Computed values

When Y2HfCo9 in R-3m is calculated with r²SCAN + spin-orbit coupling, the anisotropy constant K is 2.45 MJ/m³, the magnetic anisotropy energy (MAE) is 0.29 meV per magnetic atom, the μ₀H_K is 7.6 T, the magnetic hardness parameter √(K/(μ₀M_s²)) is 2.15, the theoretical (BH)_max is 132 kJ/m³ and the spin contribution to the magnetization is 0.81 T. When Co4Ni3Pt in Pmma is calculated with r²SCAN + spin-orbit coupling, the anisotropy constant K is 1.73 MJ/m³, the magnetic anisotropy energy (MAE) is 0.14 meV per magnetic atom, the μ₀H_K is 3.3 T, the magnetic hardness parameter √(K/(μ₀M_s²)) is 1.12, the theoretical (BH)_max is 346 kJ/m³ and the spin contribution to the magnetization is 1.32 T. When dhcp FeH in P63/mmc is calculated with r²SCAN + spin-orbit coupling, the anisotropy constant K is 1.29 MJ/m³, the magnetic anisotropy energy (MAE) is 0.11 meV per magnetic atom, the magnetic hardness parameter √(K/(μ₀M_s²)) is 0.58, the theoretical (BH)_max is 961 kJ/m³ and the spin contribution to the magnetization is 2.20 T. Experimentally, FeH (ε' (double hcp), P63/mmc) has a saturation moment per atom of 1.1 μB (0 K, approximate, x about 1). We ran r²SCAN + spin-orbit coupling on Cr2FeIr in Pmmm and found that its anisotropy constant K is 10.8 MJ/m³, its magnetic anisotropy energy (MAE) is 1.2 meV per magnetic atom, its μ₀H_K is 39 T, its magnetic hardness parameter √(K/(μ₀M_s²)) is 5.37, its theoretical (BH)_max is 94 kJ/m³ and its spin contribution to the magnetization is 0.69 T. When CrSnSe3 in P21/m is calculated with r²SCAN + spin-orbit coupling, the anisotropy constant K is 0.25 MJ/m³. When TlMnO3 in C2/c is calculated with r²SCAN + spin-orbit coupling, the anisotropy constant K is 0.82 MJ/m³ and the magnetic anisotropy energy (MAE) is 0.30 meV per magnetic atom. When MnCuZnGa in Pmmm is calculated with r²SCAN + spin-orbit coupling, the anisotropy constant K is 0.54 MJ/m³ and the magnetic anisotropy energy (MAE) is 0.18 meV per magnetic atom. When FeCoRh2 in P4/mmm is calculated with r²SCAN + spin-orbit coupling, the anisotropy constant K is 0.67 MJ/m³, the magnetic anisotropy energy (MAE) is 0.11 meV per magnetic atom, the μ₀H_K is 1.0 T, the magnetic hardness parameter √(K/(μ₀M_s²)) is 0.55, the theoretical (BH)_max is 560 kJ/m³ and the spin contribution to the magnetization is 1.68 T. When Co5Ir in C2/m is calculated with r²SCAN + spin-orbit coupling, the anisotropy constant K is 3.23 MJ/m³, the magnetic anisotropy energy (MAE) is 0.28 meV per magnetic atom, the μ₀H_K is 4.5 T, the magnetic hardness parameter √(K/(μ₀M_s²)) is 1.13, the theoretical (BH)_max is 636 kJ/m³ and the spin contribution to the magnetization is 1.79 T. We ran r²SCAN + spin-orbit coupling on Cr2VSe4 in C2/m and found that its anisotropy constant K is 0.20 MJ/m³ and its magnetic anisotropy energy (MAE) is 0.057 meV per magnetic atom. We ran r²SCAN + spin-orbit coupling on NaTiSe2 in R-3m and found that its anisotropy constant K is 0.11 MJ/m³ and its magnetic anisotropy energy (MAE) is 0.058 meV per magnetic atom. We ran r²SCAN + spin-orbit coupling on Sr2CoIr in R3m and found that its anisotropy constant K is 3.71 MJ/m³ and its magnetic anisotropy energy (MAE) is 2.8 meV per magnetic atom. We ran r²SCAN + spin-orbit coupling on CrRh4CuGa2 in P4/mmm and found that its anisotropy constant K is 0.41 MJ/m³ and its magnetic anisotropy energy (MAE) is 0.27 meV per magnetic atom. We ran r²SCAN + spin-orbit coupling on high-temperature monoclinic chromium triiodide and found that its anisotropy constant K is 0.37 MJ/m³, its magnetic anisotropy energy (MAE) is 0.32 meV per magnetic atom, its μ₀H_K is 3.7 T, its magnetic hardness parameter √(K/(μ₀M_s²)) is 2.70, its theoretical (BH)_max is 13 kJ/m³ and its spin contribution to the magnetization is 0.25 T. When CrI3 (P3112) is measured, the magnetic anisotropy constant is 0.31 MJ/m³ (1.5 K, K1). When CrI3 (phase not stated) is measured, the saturation magnetisation is 0.269 T (1.5 K). When Sr2CaRhO6 in Fm-3m is calculated with r²SCAN + spin-orbit coupling, the anisotropy constant K is 0.35 MJ/m³ and the magnetic anisotropy energy (MAE) is 0.30 meV per magnetic atom. We ran r²SCAN + spin-orbit coupling on PbMnInCl5 in C2/c and found that its anisotropy constant K is 0.037 MJ/m³ and its magnetic anisotropy energy (MAE) is 0.057 meV per magnetic atom.